With PBEsol, we obtain for Fe8Mn2Ni3Rh3 [Amm2] (remark: doubtful) a volume of the conventional unit cell (Z = 2) of 364.6 Å³.
Calculations on Mo3NbS8 [P-6m2] with GFN1-xTB (tight binding) (remark: doubtful: it relaxed to a cell whose proportions differ from the given one's by over 8%) yield a volume of the conventional unit cell of 208.6 Å³, a number of formula units Z of 1 and a volume per atom of 17.38 Å³.
Calculations on BaSrTe2 [P4/mmm] with WC yield a volume of the conventional unit cell (4 atoms) of 156.7 Å³.
With GFN1-xTB (tight binding), we obtain for AsGaIn4P4 [R3m] a volume of the conventional unit cell (hexagonal axes) of 774.1 Å³ and a number of formula units Z of 3.